{"formula": "CaCu2SiSe4", "sg": "I222", "xc": "PET-OMat-S+D3(BJ) (machine-learned potential)", "volume of the conventional unit cell [Å³]": 332.1, "number of formula units Z": 2}
{"formula": "Al₄B₄N₄As₃P", "sg": "P6̄m2", "xc": "r²SCAN+D3(BJ)-ATM", "unit cell volume (16 atoms) [Å³]": 249.1, "volume per atom [Å³]": 15.57}
{"formula": "BaSrSnTiO₆", "sg": "Pmmm", "xc": "DFT-PBEsol", "unit cell volume [Å³]": 130.0, "number of formula units Z": 1}
{"formula": "Ba₂Zr₂Co₃O₈", "sg": "I4/mmm", "xc": "PET-OMat-S (machine-learned potential)", "unit cell volume [Å³]": 444.1, "number of atoms in the cell": 30}
{"formula": "MoTe5O18", "sg": "P-3", "xc": "r²SCAN+rVV10", "unit cell volume [Å³]": 273.8, "number of atoms in the cell": 24}
{"formula": "YbZrWO6", "sg": "P4mm", "xc": "PET-OMat-S (machine-learned potential)", "unit-cell volume [Å³]": 127.6, "number of formula units Z": 1, "volume per atom [Å³]": 14.17}
{"formula": "ZrWO₄", "sg": "P2/c", "xc": "r²SCAN+U", "volume of the unit cell [Å³]": 145.9, "number of atoms in the cell": 12}
{"formula": "ordered ZnSnSb₁.₅P₀.₅", "sg": "C2", "xc": "r²SCAN+rVV10", "conventional cell volume [Å³]": 458.1, "number of atoms in the cell": 16}
{"formula": "PbGe₃O₈", "sg": "R3̄", "xc": "hybrid DFT (HSE06)", "cell volume V (hexagonal axes, 36 atoms) [Å³]": 341.9}
{"formula": "RbTaOI₂Br₂", "sg": "C2", "xc": "r²SCAN+D3(BJ)", "unit cell volume (14 atoms) [Å³]": 434.6}
{"formula": "K₄GaBr₅", "sg": "I4", "xc": "PET-OMat-S (machine-learned potential)", "cell volume V [Å³]": 736.9, "number of formula units Z": 2}
{"formula": "Hf₃Se₅", "sg": "P31m", "xc": "r²SCAN+D4", "volume of the conventional unit cell [Å³]": 221.5, "number of atoms in the cell": 8, "volume per atom [Å³]": 27.69}
{"formula": "ordered In₁.₂₅Ga₀.₇₅O₃", "sg": "P6₃/mmc", "xc": "hybrid DFT (HSE06)", "volume of the conventional unit cell (40 atoms) [Å³]": 476.8}
{"formula": "PdSeS", "sg": "Pca2₁", "xc": "rev-vdW-DF2", "unit cell volume (12 atoms) [Å³]": 242.2, "volume per atom [Å³]": 20.19}
{"formula": "Fr2NaLiS2", "sg": "P-4m2", "xc": "DFT (r2SCAN)", "conventional cell volume (6 atoms) [Å³]": 177.2, "volume per atom [Å³]": 29.53}
{"formula": "Fe2SnGe", "sg": "Immm", "xc": "hybrid DFT (HSE06)", "remark": "doubtful: it relaxed to a cell whose proportions differ from the given one's by over 8%", "volume of the conventional unit cell [Å³]": 105.1, "number of atoms in the cell": 8}
{"formula": "cuprostibite (dicopper antimonide)", "xc": "DFT (r2SCAN)", "volume of the conventional unit cell (Z = 2) [Å³]": 96.84, "volume per atom [Å³]": 16.14}
{"formula": "TaWTi₂C₄", "sg": "R3m", "xc": "hybrid DFT (HSE06)", "conventional cell volume (hexagonal axes) [Å³]": 247.0, "number of atoms in the cell": 24}
{"formula": "TiTeHBr", "sg": "R3m", "xc": "HSE06+D3(BJ)", "cell volume V (hexagonal axes) [Å³]": 208.3, "number of atoms in the cell": 12, "volume per atom [Å³]": 17.35}
{"formula": "Na₂HgO₂", "sg": "I4/mmm", "xc": "DFT (r2SCAN)", "unit-cell volume (Z = 2) [Å³]": 152.7}
{"formula": "Mg₂CuO₃", "sg": "P3̄m1", "xc": "MACE-MPA-0 (machine-learned potential)", "cell volume V [Å³]": 58.40, "number of atoms in the cell": 6, "volume per atom [Å³]": 9.733}
{"formula": "V10In6C", "sg": "P-31m", "xc": "DFT (r2SCAN)", "unit cell volume [Å³]": 287.0, "number of atoms in the cell": 17}
{"formula": "K₂PtNp₃O₁₂", "sg": "R3̄m", "xc": "DFT (r2SCAN)", "unit-cell volume (hexagonal axes, Z = 3) [Å³]": 934.7}
{"formula": "Ga₃AlP₄", "sg": "P3m1", "xc": "DFT (LDA)", "unit cell volume [Å³]": 160.6, "number of formula units Z": 1}